DFT results

crystal & space group & theory & result \\
\hline
As$_{2}$OS$_{2}$ & Cm, #8 & r2SCAN+rVV10 & unit-cell volume 250.5 Å³; number of formula units Z 2 \\
Cd$_{3}$O$_{2}$S & Cmcm, #63 & HSE06 hybrid DFT & unit-cell volume (Z = 4) 433.2 Å³ \\
HfZrNbN$_{3}$ & Imm2, #44 & PET-MAD-S 1.6 (machine-learned potential) & unit-cell volume (Z = 2) 138.7 Å³ \\
Ca$_{3}$AgIn$_{2}$ & P4/mmm, #123 & r2SCAN meta-GGA & unit-cell volume 163.5 Å³; number of atoms in the cell 6; volume per atom 27.25 Å³ \\
RbAg$_{2}$SbS$_{4}$ & P3$_{2}$21, #154 & DFT (PBE) & unit-cell volume (Z = 3) 665.3 Å³; volume per atom 27.72 Å³ \\
AuWSe$_{3}$ & P$\bar{3}$m1, #164 & r2SCAN+rVV10 & unit-cell volume (Z = 2) 210.5 Å³ \\
Ca$_{3}$Te$_{2}$Se & P$\bar{3}$m1, #164 & r2SCAN+rVV10 & unit-cell volume 178.9 Å³; number of atoms in the cell 6 \\
In2NSb & Pmc21 & N12 & unit-cell volume 187.5 Å³; number of atoms in the cell 8; volume per atom 23.43 Å³ \\